First-principles data

titanium copper antimonide (Ti5CuSb2) in I4/mcm by r2SCAN => isochoric heat capacity CV at T = 50 K 46.4 J/(mol K), isochoric heat capacity CV at T = 100 K 118.4 J/(mol K), isochoric heat capacity CV at T = 200 K 172.0 J/(mol K), isochoric heat capacity CV at T = 298 K 186.4 J/(mol K), isochoric heat capacity CV at T = 600 K 196.0 J/(mol K), isochoric heat capacity CV at T = 1000 K 198.4 J/(mol K)
cesium terbium zinc selenide (CsTbZnSe3) in Cmcm by r2SCAN+rVV10 => isochoric heat capacity CV at T = 50 K 68.4 J/(mol K), isochoric heat capacity CV at T = 100 K 115.2 J/(mol K), isochoric heat capacity CV at T = 200 K 139.2 J/(mol K), isochoric heat capacity CV at T = 298 K 144.6 J/(mol K), isochoric heat capacity CV at T = 600 K 148.2 J/(mol K), isochoric heat capacity CV at T = 1000 K 149.4 J/(mol K)